{"compound": "Fr3CsPt2H4", "space_group": "Amm2", "method": "HISS", "lowest optical phonon at the zone centre (negative if imaginary) [cm⁻¹]": 22.67}
{"compound": "VCr2", "space_group": "Fd-3m", "method": "r2SCAN meta-GGA", "lowest optical phonon at the zone centre (negative if imaginary) [cm⁻¹]": 215.8}